Calculated properties

1. ordered In0.5Ga0.5Se0.5Te0.5 in No. 187: LDA cell volume 230.9 Å³, number of atoms in the cell 8
2. InAg7O4 in No. 10: PBE+D3(BJ) cell volume (12 atoms) 219.2 Å³
3. Cs4CdGa12Sb6P4 in R-3: r²SCAN cell volume (hexagonal axes, 162 atoms) 4287 Å³
4. MnCoN in No. 62: PET-OMat-S (machine-learned potential) cell volume 109.0 Å³, number of formula units Z 4, volume per atom 9.085 Å³